First-principles data

crystal & symmetry & functional & second-order elastic constant C$_{11}$ [GPa] & second-order elastic constant C$_{12}$ [GPa] & second-order elastic constant C$_{13}$ [GPa] & second-order elastic constant C$_{22}$ [GPa] & second-order elastic constant C$_{23}$ [GPa] & second-order elastic constant C$_{33}$ [GPa] \\
\hline
MnP-type PtGe & Pnma & r²SCAN & 236 & 135 & 121 & 225 & 121 & 229 \\